DFT results

According to DFT (r2SCAN), AlCuTi [#216] has a cell volume V of 193.0 Å³ and a number of atoms in the cell of 12.

According to r2SCAN+rVV10, ScBrCl4 [#15] has a unit cell volume (Z = 4) of 685.4 Å³.

According to PET-OMAD-S (machine-learned potential), Nb3Li2S6Te [#38] has a unit cell volume of 460.7 Å³ and a number of formula units Z of 2.

According to r2SCAN-L, gamma-CuTi [#129] has a cell volume V of 57.04 Å³, a number of atoms in the cell of 4 and a volume per atom of 14.26 Å³.

According to PBE+D3(BJ), SiP2O7 [#14] has a conventional cell volume of 192.6 Å³, a number of formula units Z of 2 and a volume per atom of 9.628 Å³.

According to DFT (r2SCAN), PbHf2 [#140] has a unit-cell volume (12 atoms) of 276.2 Å³.

At the PBE+U level, CrScB2O6 [#148] shows a conventional cell volume (hexagonal axes) of 290.7 Å³ and a number of atoms in the cell of 30.

At the HSE06+D3 level, C4H2N4S4 [#15] shows a unit cell volume of 844.2 Å³ and a number of formula units Z of 4.

At the DFT (PBEsol) level, Zn2Ni2NbTi [#164] shows a unit-cell volume of 78.82 Å³ and a number of formula units Z of 1.

According to DFT (r2SCAN), Al3NiMg2 [#194] has a unit cell volume of 193.9 Å³, a number of atoms in the cell of 12 and a volume per atom of 16.16 Å³.

According to DFT (r2SCAN), SmInS3 [Pnma] has a unit cell volume of 422.8 Å³ and a number of atoms in the cell of 20.

At the DFT (r2SCAN) level, CuV3Hf2 [#166] shows a volume of the conventional unit cell (hexagonal axes) of 283.8 Å³ and a number of formula units Z of 3.

At the HISS+SOC level, NiTiSi2 [#31] shows a cell volume of 100.5 Å³, a number of formula units Z of 2 and a volume per atom of 12.57 Å³.

According to DFT (r2SCAN), Rh7Yb4As6 [#229] has a conventional cell volume of 576.6 Å³, a number of atoms in the cell of 34 and a volume per atom of 16.96 Å³.

According to DFT (r2SCAN), AlPb5KO12 [#12] has a conventional cell volume (76 atoms) of 1157 Å³.

At the DFT (r2SCAN) level, Cd3NaO4 [#65] shows a volume of the conventional unit cell (16 atoms) of 203.5 Å³.

At the DFT (r2SCAN) level, MgEuF4 [#36] shows a unit cell volume (24 atoms) of 319.2 Å³ and a volume per atom of 13.30 Å³.

According to MS-PBEl, Sc2SnAs [R-3m] has a cell volume (hexagonal axes) of 275.0 Å³ and a number of formula units Z of 3.

According to DFT (r2SCAN), HgBe3S4 [#215] has a cell volume V (8 atoms) of 136.2 Å³.

According to DFT (PBE), Ba [#229] has a unit cell volume of 126.6 Å³, a number of atoms in the cell of 2 and a volume per atom of 63.30 Å³.

At the rev-vdW-DF2 level, ZnSb2Te [#160] shows a volume of the conventional unit cell (hexagonal axes, 12 atoms) of 376.0 Å³ and a volume per atom of 31.33 Å³.

At the DFT (r2SCAN) level, AgMgCa [#62] shows a volume of the conventional unit cell of 297.7 Å³ and a number of formula units Z of 4.

At the r2SCAN+U level, KFeF3 [Cmmm] shows a volume of the unit cell (10 atoms) of 139.6 Å³.

According to DFT-LDA, Hg5MgS3Se3 [#156] has a conventional cell volume of 312.8 Å³, a number of formula units Z of 1 and a volume per atom of 26.07 Å³.